First-principles data

Crystal; Space group; Case; Method; Remark; Result
tetragonal LiPd₄HgP (lithium palladium mercury phosphide); #123; -; r²SCAN; -; "bare conduction-electron plasma energy Ep 4.11 eV; unscreened plasma energy (minimum over polarisation directions) 3.83 eV; plasmonic quality factor −ε1/ε2 at 633 nm 0.34; absorptance averaged over the solar spectrum in the opaque limit 39 %; VLT (10 nm film) 28 %; bandwidth of hyperbolic dispersion 0.00 eV"
Hf2NbMn9; R-3m; -; r²SCAN; -; max. atomic-sphere spin moment ms 3.28 μB
trigonal ordered Mg₀.₇₅Zn₀.₂₅O; #156; -; PET-OMat-S (machine-learned potential); -; "lattice thermal conductivity at 300 K, averaged over x, y and z 39.19 W/(m K); κph(300 K) perpendicular to the c axis 48.10 W/(m K); κL along the c axis at 300 K 21.37 W/(m K); directionally averaged lattice thermal conductivity at 300 K without isotope scattering 42.53 W/(m K)"
monoclinic YScO₂Se; #11; vacancy on the scandium sublattice; r2SCAN with HSE06 band edges; -; free-to-bound emission linewidth at 300 K (electron capture in charge state -2) 0.48 eV
hexagonal V₂CPb; #194; constrained to the V₂CSn lattice; PBEsol; -; electronic DOS in a window of about ±0.2 eV centered on the Fermi energy 0.704 states/eV per atom
tetragonal La-Pt-Zn-Ga compound La₂Pt₃Zn₄Ga; #115; -; r²SCAN; -; "shear elastic modulus 20.0 GPa; E 56.6 GPa; negative ratio of transverse to axial strain 0.41; calculated density 10.3 g/cc; modulus of hydrostatic compression 107 GPa; universal elastic anisotropy index 0.67"
BaCrO4; I41/a; -1.5% uniaxial strain along [100], other dimensions held; PBEsol; -; "strain energy per atom 1.378 meV/atom; uniaxial stress σ (positive in tension) -1.558 GPa"
monoclinic barium diselenide; #15; holes; HSE06 with spin–orbit coupling; -; "peak τ-scaled power factor σS²/τ at 600 K 28 ×10¹⁰ W/(m K² s); peak τ-scaled power factor σS²/τ at 900 K 36 ×10¹⁰ W/(m K² s)"
rhombohedral CsK₂UF₆ (cesium potassium uranium fluoride); #146; -; r2SCAN+U; -; magnetic polarization J 0.16 T
tetragonal Nb₂MoSe (niobium molybdenum selenide); #129; (001) slab; PBEsol; -; surface energy per unit area 0.09 J m⁻²
tetragonal Ni₁₂Al₃Si (nickel aluminum silicide); #123; -; r²SCAN; -; volume 10.8 Å³ per atom
amorphous Zn60Ga40 oxide; -; -; r2SCAN+rVV10; a learned potential made the glass; "cv (harmonic, 100 K) 0.228 J/g·K; cv (harmonic, 150 K) 0.325 J/g·K; cv (harmonic, 200 K) 0.399 J/g·K; cv (harmonic, 250 K) 0.454 J/g·K; cv (harmonic, 300 K) 0.494 J/g·K; cv (harmonic, 400 K) 0.545 J/g·K"
tetragonal Y-Pt-Ga-Al compound YPtGa₂Al₄; #123; -; r²SCAN; -; "interband imaginary permittivity ε″ at 3 eV 17; interband imaginary permittivity ε″ at 5 eV 7.7"
monoclinic Cu₂ZnGeTe₄; #7; temperature: 600, bands: hse06, carriers: holes, doping: 19; AMSET without the carriers' screening of phonons (r2SCAN's bands fitted to HSE06's, with spin-orbit coupling); -; "AMSET-calculated hole mobility μh at 600 K 123 cm²/(V s); AMSET hole mobility along the second-best axis at 600 K 134 cm²/(V s); relative contribution of polar optical phonons to hole scattering in the pure crystal at 600 K 87 %; polar optical phonon scattering rate of holes in the pure crystal at 600 K 23.1 per ps; μp from AMSET at 600 K and 10¹⁹ holes/cm³ 86 cm²/(V s); p-type conductivity at p = 10¹⁹ cm⁻³ and 600 K (AMSET) 138 S/cm"
cubic Mg-Ta-Cu compound MgTaCu₄; #216; -; r²SCAN; -; "electronic DOS in a window of about ±0.2 eV centered on the Fermi energy 0.620 states/eV per atom; ħω_p (directional average) 3.463 eV; product of resistivity and electron mean free path, averaged over directions 13.73 10⁻¹⁶ Ω m²"
orthorhombic Sc₂TeS₂; #71; zirconium substituting for scandium; r2SCAN+rVV10 with HSE06 band edges; further charges may be stable; emission bandwidth at 300 K for hole capture by a center of charge 0 0.25 eV